1. InGaAs2(100) [zincblende (110)] on a ZnTe(110) substrate: r2SCAN+rVV10 (remark: not checked against measurements) valence offset (film less substrate) 0.07 eV, conduction offset (film less substrate) -1.27 eV
2. YPa2O6 (space group Immm): r²SCAN site moments (Pa) 0.39 μB
3. MgNi3H6 (space group R3, #146): r²SCAN volume 7 Å³ per atom
4. Rb2PaNp2S6 (space group C2/m, #12): r2SCAN+rVV10 volume 31 Å³ per atom